{"compound": "YAu5", "space_group": "Cm", "method": "DFT-r2SCAN", "computed band gap in the presence of spin-orbit coupling [eV]": 0.00}
{"compound": "SnF3", "space_group": "Fm-3m", "method": "DFT-r2SCAN", "remark": "has imaginary modes; without LO-TO splitting", "top zone-centre optical mode [cm^-1]": 566}